Computed values

| Compound | Symmetry | Theory | Remark | Result |
|---|---|---|---|---|
| MoLiKO4 | I-4, No. 82 | GGA-PBEsol | - | unit cell volume 262.3 Å³; number of atoms in the cell 14 |
| Ta2MoS8 | Cmmm | GGA-PBE | - | unit cell volume 563.1 Å³; number of formula units Z 2; volume per atom 25.59 Å³ |
| Al2Ga2P3Sb | Pm, No. 6 | r²SCAN | - | unit cell volume (8 atoms) 178.4 Å³; volume per atom 22.29 Å³ |
| Al6Au2Ag2Cu6Co3 | I4/mmm, No. 139 | r²SCAN | - | unit cell volume (38 atoms) 497.8 Å³; volume per atom 13.10 Å³ |
| SbP3 | R3m | rev-vdW-DF2 | - | unit cell volume (hexagonal axes, 12 atoms) 262.8 Å³; volume per atom 21.90 Å³ |
| CrCo3 | P63/mmc | MEAM (force field) | - | unit cell volume 88.82 Å³; number of atoms in the cell 8; volume per atom 11.10 Å³ |
| MnCN2 | P63/mmc, No. 194 | r²SCAN | not the ground state | unit cell volume 92.48 Å³; number of formula units Z 2; volume per atom 11.56 Å³ |
| GaSnAgF6 | P3, No. 143 | r2SCAN+rVV10 | - | unit cell volume 116.6 Å³; number of atoms in the cell 9 |
| GaGeS | R-3m, No. 166 | rev-vdW-DF2 | - | unit cell volume (hexagonal axes, 18 atoms) 406.8 Å³ |
| Ti2GaC MAX phase | P63/mmc | r²SCAN | - | unit cell volume (Z = 2) 108.9 Å³; volume per atom 13.61 Å³ |
| sudovikovite (PtSe2) | - | DFT-LDA | doubtful: it relaxed to a cell whose proportions differ from the given one's by over 8% | unit cell volume 57.89 Å³; number of atoms in the cell 3 |
| Sn2Pd6Sc | P-62m, No. 189 | r²SCAN | - | unit cell volume (Z = 1) 151.1 Å³; volume per atom 16.79 Å³ |